{"formula": "Fe7Co", "sg": "Im-3m", "case": "(100) facet, 4 Fe termination above Fe3Co", "xc": "r2SCAN", "E_vac − EF [eV]": 3.69}
{"formula": "RuCo4Al5", "sg": "P4/mmm", "case": "(110) facet, 8.1 Å film", "xc": "r²SCAN+rVV10", "E_vac − EF [eV]": 4.93}
{"formula": "Fe2Al", "sg": "I41/amd", "case": "(001) surface, 11.2 Å film", "xc": "LDA", "E_vac − EF [eV]": 4.42}
{"formula": "ScRhCuAl", "sg": "F-43m", "case": "(110) facet, 8.7 Å film", "xc": "LDA", "E_vac − EF [eV]": 4.16}
{"formula": "Mn2Ge", "sg": "P63/mmc", "case": "(10-10) facet, half a layer of MnGe termination above 2 Mn", "xc": "r2SCAN", "E_vac − EF [eV]": 4.38}
{"formula": "SrZrAs2", "sg": "R-3m", "case": "(0001) facet, half a layer of Sr termination above As", "xc": "r²SCAN+rVV10", "E_vac − EF [eV]": 1.97}
{"formula": "SrIrIn6", "sg": "Pmma", "case": "(011) surface, ending in Sr (out of SrIn2) over In, In, 2 In (out of SrIn2) and Ir", "xc": "r2SCAN", "E_vac − EF [eV]": 3.19}
{"formula": "TiPdGe", "sg": "Pnma", "case": "(100) facet, Ti termination above Pd", "xc": "r2SCAN", "E_vac − EF [eV]": 3.30}
{"formula": "Ag3BiTe4", "sg": "C2/m", "case": "(110) facet, half a layer of Ag termination above 2 Te", "xc": "r²SCAN+rVV10", "E_vac − EF [eV]": 5.12}
{"formula": "Hf3CuO", "sg": "Cmcm", "case": "(001) surface", "xc": "r²SCAN+rVV10", "E_vac − EF [eV]": 3.28}
{"formula": "Zr5Pb3Se", "sg": "P63/mcm", "case": "(0001) facet, Zr3Pb3 termination above Zr2Se", "xc": "r2SCAN", "E_vac − EF [eV]": 3.79}
{"formula": "CrSi2-type TaGe2", "case": "(11-21) facet, TaGe2 termination above TaGe2 and TaGe2", "xc": "r2SCAN", "E_vac − EF [eV]": 4.37}
{"formula": "CsMo6Se7", "sg": "R-3", "case": "(21-31) facet", "xc": "r2SCAN", "E_vac − EF [eV]": 4.84}
{"formula": "Ti3Ni4P4", "sg": "Pm", "case": "(100) facet, Ni termination above P", "xc": "r2SCAN", "E_vac − EF [eV]": 4.89}
{"formula": "YNiIn", "sg": "P-62m", "case": "(10-10) facet, Y termination above Ni", "xc": "r2SCAN", "E_vac − EF [eV]": 3.32}
{"formula": "TiWO3", "sg": "C2/m", "case": "(100) facet, 15.6 Å film", "xc": "HSE06", "E_vac − EF [eV]": 3.80}
{"formula": "YTh2Si2", "sg": "P4/mbm", "case": "(111) facet", "xc": "r2SCAN", "E_vac − EF [eV]": 3.61}
{"formula": "Ta2GaC", "sg": "R3m", "case": "(10-11) facet, Ta termination above C", "xc": "r2SCAN", "E_vac − EF [eV]": 3.96}
{"formula": "ZrBeSi", "sg": "P63/mmc", "case": "(11-24) surface", "xc": "PBEsol", "E_vac − EF [eV]": 4.22}
{"formula": "Li2BaMg2Si2", "sg": "R-3m", "case": "(10-11) facet, Li termination above Si", "xc": "r2SCAN", "E_vac − EF [eV]": 2.51}
{"formula": "D023 HfAl3", "case": "(101) facet, Al termination above Al, Al and Hf", "xc": "r2SCAN", "E_vac − EF [eV]": 4.71}
{"formula": "Zr2C", "case": "(001) film, about 9 Å thick, with V for the outermost Zr", "xc": "PBEsol", "E_vac − EF [eV]": 4.03}
{"formula": "Ta3TiC4", "sg": "R-3m", "case": "(11-20) facet, 6.2 Å film", "xc": "HSE06", "E_vac − EF [eV]": 4.18}
{"formula": "YNiC", "sg": "P42/mmc", "case": "(101) surface, no spin", "xc": "r2SCAN", "E_vac − EF [eV]": 2.82}
{"formula": "Pt12Ga3Sb", "sg": "P4/mmm", "case": "(114) facet", "xc": "r2SCAN", "E_vac − EF [eV]": 5.15}
{"formula": "ZnMn2Se4", "sg": "Fd-3m", "case": "(111) surface, ending in Mn over Zn", "xc": "r2SCAN", "E_vac − EF [eV]": 3.35}
{"formula": "YbFe2Ge2", "sg": "I4/mmm", "case": "(001) surface, ending in Yb over Ge", "xc": "r2SCAN", "E_vac − EF [eV]": 2.66}
{"formula": "HgInAsSe", "sg": "R3m", "case": "(10-11) facet, Hg termination above As", "xc": "r²SCAN+rVV10", "E_vac − EF [eV]": 4.62}
{"formula": "La2NiIr3", "sg": "R-3m", "case": "(20-25) facet, no spin", "xc": "r2SCAN", "E_vac − EF [eV]": 3.19}
{"formula": "KCu3Te3", "sg": "R-3", "case": "(11-26) surface", "xc": "r2SCAN", "E_vac − EF [eV]": 3.96}
{"formula": "Sc3Ru3GeP2", "sg": "P-62m", "case": "(10-10) surface, ending in Sc over P", "xc": "r2SCAN", "E_vac − EF [eV]": 3.38}
{"formula": "La2W2Si2C", "sg": "C2/m", "case": "(100) facet, half a layer of La termination above C", "xc": "r2SCAN", "E_vac − EF [eV]": 2.28}